Computed values

* hexagonal Nb4AlC3(0001)/orthorhombic CaAg(010) junction: r2SCAN+rVV10 work of separation 2.07 J/m², shortest distance across 2.88 Å, contact potential 1.81 eV
* cubic ScPd3(111)/rhombohedral Cs2O(0001) junction: r2SCAN+rVV10 (remark: this method failed a lab check: work of separation) work of separation 0.64 J/m²
* t-HfO2(001)/monoclinic Nb2O5(111) junction: r2SCAN+rVV10 work of separation 1.70 J/m², shortest distance across 2.12 Å, interface dipole 0.10 eV
* TiSi2(111) [Fddd]/face-centered cubic Au(111) junction: r2SCAN+rVV10 work of separation 2.03 J/m², shortest distance across 2.34 Å, contact potential -0.70 eV
* R-3m KPrTe2(10-14) on Pnma Ca2Sn(100): r2SCAN+rVV10 work of separation 0.80 J/m², shortest distance across 2.97 Å, interface dipole 0.62 eV
* trigonal Si3N4(10-10)/rhombohedral KYS2(10-14) junction: r2SCAN+rVV10 work of separation 1.11 J/m², shortest distance across 2.11 Å, interface dipole 0.93 eV
* cubic VN(100)/rhombohedral NaTlO2(10-14) junction: r2SCAN+rVV10 (remark: this method failed a lab check: work of separation) work of separation 2.29 J/m²
* tetragonal NbRu(101)/tetragonal AgInSe2(110) junction: r2SCAN+rVV10 (remark: this method failed a lab check: work of separation) work of separation 2.00 J/m²